| crystal | case | method | remark | result |
|---|---|---|---|---|
| PdSn₃/GaSb(001) interface | - | r2SCAN with HSE06 band edges | this method failed its lab check | barrier height ΦBn 0.42 eV; barrier height ΦBp 0.12 eV |
| amorphous Lu2Zn2O5 on Si | - | r2SCAN with hybrid band edges | a learned potential made the glass; this method failed its lab check | conduction band offset (Lu₂Zn₂O₅ relative to Si) 0.753 eV; valence band offset (barrier for holes) 2.529 eV |
| ReO₃/c-BN(001) interface | - | r2SCAN with HSE06 band edges | this method failed its lab check | barrier height ΦBn 4.68 eV; barrier height ΦBp 1.10 eV |
| Zr in place of Ni at the interface of NiSi(001) on Si(001) | 1.12×10¹⁴ per cm² | r²SCAN | another sort of site lies lower; an idealized interface; this method failed its lab check | ΦBn 0.58 eV; p-type SBH 0.20 eV |
| Mg₂SiO₄(100) (olivine type)/Bi(0001) interface | - | r2SCAN+rVV10 with HSE06 band edges | - | barrier height ΦBn 4.11 eV |
| a-Ge₀.₉Zr₀.₁O₂/MoS₂ monolayer | - | r2SCAN with hybrid band edges | a learned potential made the glass; this method failed its lab check | conduction band offset (Ge₀.₉Zr₀.₁O₂ relative to MoS₂) 1.04 eV; valence band offset (barrier for holes) 3.397 eV |
| ZrSe₃ monolayer contacted by Au(100) | - | r2SCAN+rVV10 with HSE06 band edges | the sheet didn't stay whole; this method failed a lab check: a barrier's change between two contacts, against spectra | barrier height ΦBn 0.509 eV; barrier height ΦBp 0.714 eV |
| Pt₃Te₄(0001) contact on SrCO₃(001) | - | r2SCAN+rVV10 with HSE06 band edges | this method failed a lab check: a barrier's change between two metals on one substrate | barrier height ΦBn 4.90 eV; barrier height ΦBp 1.50 eV |
| a-TaYO₄/WSe₂ monolayer | - | r2SCAN with hybrid band edges | a learned potential made the glass; this method failed its lab check | conduction band offset (TaYO₄ relative to WSe₂) 1.547 eV; valence band offset (barrier for holes) 2.622 eV |
| P21/m Pt6Si5(001) on Pnma MoO3(100) | - | r2SCAN+rVV10 with HSE06 band edges | this method failed a lab check: a barrier's change between two metals on one substrate | barrier height ΦBn 0.23 eV; barrier height ΦBp 2.97 eV |
| Al₂O₃(011̄2) (corundum structure)/In(101) interface | - | r2SCAN+rVV10 with HSE06 band edges | - | barrier height ΦBn 3.60 eV |
| Fm-3m ErSb(100) on F-43m NdPdBi(100) | - | r2SCAN+rVV10 with HSE06 band edges | this method failed a lab check: a barrier's change between two metals on one substrate; 4f levels left out | barrier height ΦBn 0.40 eV; barrier height ΦBp -0.18 eV |